Calculated properties

Calculations on AgLiPd₆Pt₄ (I4/mmm, tetragonal) with MACE-MPA-0 (machine-learned potential) (remark: without LO-TO splitting) yield a highest optical phonon frequency at Γ of 300 1/cm.

With r²SCAN, we obtain for Pd₅Ti (Cmmm, orthorhombic) a C_abs/V of a small sphere in water (400–700 nm) of 9.1 μm²/μm³ and a C_abs/V of a small sphere in water (700–1350 nm) of 3.1 μm²/μm³.

Calculations on electrons as charge carriers in Au₂BaGeSeS₃ (P1, triclinic) with HSE06 + SOC yield a Seebeck coefficient at 900 K and a carrier concentration of 1e+18 cm⁻³ of -562 μV K⁻¹, a Seebeck coefficient at 900 K and a carrier concentration of 1e+19 cm⁻³ of -367 μV K⁻¹, a Seebeck coefficient at 900 K and a carrier concentration of 1e+20 cm⁻³ of -190 μV K⁻¹ and a Seebeck coefficient at 900 K and a carrier concentration of 1e+21 cm⁻³ of -73 μV K⁻¹.

With GGA-PBEsol, we obtain for Pb substituting for Mg in SrMg2InGe (I4mm) (1 in 10) a D(E) averaged from about 0.4 eV below to about 0.4 eV above E_F of 0.377 states/eV per atom.